Task: estimate the r2SCAN result for La5Zr3N8 (R-3m).
Answer: plasma frequency 4.56 eV, rms Fermi velocity 7.01 ×10⁵ m/s, resistivity times mean free path 17.2 ×10⁻¹⁶ Ω m², lowest plasma frequency 4.40 eV, highest plasma frequency 4.64 eV and resistivity times mean free path along best axis 16.7 ×10⁻¹⁶ Ω m²